Computed values

When BaAl2H8 (R-3m) is calculated with r²SCAN, the ΔE_f is -0.27 eV atom⁻¹. We ran GGA-PBEsol on a neutral Al-on-Cr antisite defect (Al_Cr) in CrCuAl2 (P4/mmm) (32 atoms/cell) and found that its near-Fermi-level density of states (DOS, window half-width ≈ 0.4 eV) is 0.531 states/eV per atom, its spin polarization ratio near the Fermi energy is 5.01 %, its net μ_spin per cell is 8.162 Bohr magnetons and its maximum local spin moment is 1.578 Bohr magnetons. When NaLiAg2HfS4 (P-42m) (biaxially strained by -2% in the (001) plane) is calculated with DSH, the calculated E_gap is 3.71 eV. When the MnPt(001)/ZnSe(100) interface is calculated with r2SCAN+rVV10 (remark: this method failed a lab check: work of separation), the work of separation W_sep is 1.64 J m⁻². When Tl2InTaCl8 (P2/m) is calculated with r2SCAN+rVV10, the energy above the ground-state hull is 111 meV/atom, the crystal binding energy relative to isolated atoms is 3.53 eV atom⁻¹, the ρ is 4.35 g/cm3 and the DFT+SOC formation energy is -1.318 eV atom⁻¹. We ran r²SCAN on Ni2AuIn2 (P4/mbm) and found that its shear elastic modulus is 31.5 GPa, its Young's modulus E is 87.1 GPa, its Poisson's ratio σ is 0.38, its ρ is 11.3 g/cm3, its bulk modulus (K) is 116 GPa and its A_U is 3.6. When Al on Ge's site in Cu2CdGeTeS3 (Cm) (in the growth that favours it most) is calculated with r2SCAN with HSE06 band edges, the defect formation energy with E_F halfway between the VBM and CBM is 0.61 eV. When Pd3Cu5 (Cmmm) is calculated with r²SCAN, the ε_1 at 633 nm is -9.5 and the dielectric loss factor ε″ at 633 nm wavelength is 18.